| formula | space group | functional | ΔE_f [eV atom⁻¹] |
|---|---|---|---|
| GaCuCl4 | P-42c | hybrid DFT (HSE06) | -1.09 |
| TaMn2RbS4 | Cm | r2SCAN+rVV10 | -1.02 |
| CoTa4Si | P4/mcc | r2SCAN+rVV10 | -0.41 |
| ordered RuSe1.5S0.5 | R-3 | r2SCAN+rVV10 | -0.56 |
| Ir3Rh2Si3 | Pbam | DFT-PBE | -0.60 |
| Al2Ge2O9H4 | P1 | r2SCAN+rVV10 | -2.02 |
| BaNb2O6 | Pbam | DFT (r2SCAN) | -3.12 |
| ordered K0.75Na0.25F | Fmm2 | DFT (r2SCAN) | -2.90 |